Calculated properties

According to r²SCAN, PtCa₂SiI in R3m, No. 160 (wavelength: 633, thickness: 10) has a CIELAB chroma C*ab of 22, a flat-surface solar absorptance of 58 %, a visible light transmission (VLT) at 10 nm film thickness of 67 %, a width of the photon-energy range with indefinite permittivity of 0.50 eV and a reflectance difference between polarizations at 633 nm of 28 points.
At the r²SCAN level, AgI2Br2 in R-3m shows a CIELAB chroma C*ab of 3, a lightness in CIE L*a*b* colour space of 57, an a* value of 0.00, a colour coordinate b* of -3 and a lowest plasma energy Ep over electric-field directions of 2.13 eV.
At the GGA-PBEsol level, Mg₂Ge in P6₃/mmc, No. 194 (wavelength: 633, thickness: 10) shows a CIELAB chroma C*ab of 4, a flat-surface solar absorptance of 31 %, a VLT of a 10 nm film of 12 % and a width of the photon-energy range with indefinite permittivity of 0.00 eV.
According to GGA-PBE, Zr2InC MAX phase in P63/mmc (wavelength: 633, thickness: 10) has a CIELAB chroma C*ab of 6, a flat-surface solar absorptance of 48 %, a visible light transmission (VLT) at 10 nm film thickness of 24 %, a width of the photon-energy range with indefinite permittivity of 0.00 eV and a reflectance difference between polarizations at 633 nm of 4 points.